Simulation summary

| Formula | Symmetry | Functional | Result | experiment |
|---|---|---|---|---|
| L10 NiPt | P4/mmm | r²SCAN | ρ_calc 16.06 g/cm3; energy above the lowest-energy combination of other phases -14 meV/atom; E_coh per atom 5.30 eV/atom; density of states at the Fermi energy 1.01 per eV per atom | - |
| potassium titanium chloride (K₃TiCl₆) | P2₁/c, no. 14 | r²SCAN+U+rVV10 | ρ_calc 2.36 g/cm3; energy above the lowest-energy combination of other phases -37 meV/atom | - |
| LiCdInS2 | P3m1 | r²SCAN | ρ_calc 4.24 g/cm3 | - |
| Ta-Ni-Pt compound TaNiPt₂ | I4/mmm, no. 139 | GGA-PBE | ρ_calc 17.66 g/cm3; energy above the lowest-energy combination of other phases -60 meV/atom; E_coh per atom 6.65 eV/atom; density of states at the Fermi energy 0.42 per eV per atom | - |
| lithium cadmium tungsten oxide (Li₂Cd₂W₂O₉) | P3̄c1, no. 165 | r²SCAN | ρ_calc 7.04 g/cm3; energy above the lowest-energy combination of other phases 50 meV/atom; E_coh per atom 5.20 eV/atom | - |
| zinc blende HgSe | F4̄3m, no. 216 | GGA-PBE | ρ_calc 7.57 g/cm3; E_coh per atom 1.61 eV/atom; density of states at the Fermi energy 0.01 per eV per atom | density 8.25 g/cm³ (sphalerite), cohesive energy 344 kJ/mol, or 1.78 eV per atom (heats of formation) |
| cesium platinum chloride (Cs₂PtCl₅) | P4/mmm, no. 123 | r²SCAN | ρ_calc 3.94 g/cm3; energy above the lowest-energy combination of other phases 17 meV/atom; E_coh per atom 3.24 eV/atom; density of states at the Fermi energy 0.05 per eV per atom | - |
| lithium iron indium oxide (Li₂FeInO₄) | Pmm2, no. 25 | r²SCAN | ρ_calc 4.43 g/cm3; E_coh per atom 4.56 eV/atom | - |
| Y2ZnN2S | R3m | r²SCAN | ρ_calc 5.22 g/cm3; energy above the lowest-energy combination of other phases 173 meV/atom; E_coh per atom 5.17 eV/atom | - |
| half-Heusler MgNiSb | F-43m | r²SCAN | ρ_calc 6.19 g/cm3; E_coh per atom 3.41 eV/atom; density of states at the Fermi energy 0.476 per eV per atom | - |
| CdPbBi2 | P4/mmm | r²SCAN+rVV10 | ρ_calc 10.61 g/cm3; E_coh per atom 2.26 eV/atom; density of states at the Fermi energy 0.595 per eV per atom | - |
| manganese oxide (MnO₂) | Fddd, no. 70 | r²SCAN | ρ_calc 4.65 g/cm3; E_coh per atom 4.89 eV/atom | MnO2 (phase not stated): cohesive energy 1299.1 kJ/mol, or 4.4881 eV per atom (enthalpy of atomisation at 298 K); MnO2 (pyrolusite, P42/mnm): density 5 g/cm³ (specific gravity) |
| potassium tantalum nitride (KTaN₂) | P6₃/mmc, no. 194 | r²SCAN+rVV10 | ρ_calc 7.62 g/cm3; energy above the lowest-energy combination of other phases 58 meV/atom; E_coh per atom 5.79 eV/atom | - |
| tungsten nickel silicide (WNiSi) | Cmcm, no. 63 | r²SCAN | ρ_calc 12.36 g/cm3; energy above the lowest-energy combination of other phases -76 meV/atom; E_coh per atom 6.18 eV/atom; density of states at the Fermi energy 0.42 per eV per atom | - |
| MnGeF8 | C2/m | r²SCAN+U | ρ_calc 3.89 g/cm3; energy above the lowest-energy combination of other phases 29 meV/atom | - |
| Eu3(BO3)2 | R-3m | r²SCAN | ρ_calc 6.31 g/cm3; energy above the lowest-energy combination of other phases 65 meV/atom; E_coh per atom 6.25 eV/atom; density of states at the Fermi energy 0.20 per eV per atom | Eu3(BO3)2 (rhombohedral, R-3c): density 6.31 g/cm³ (single crystal) |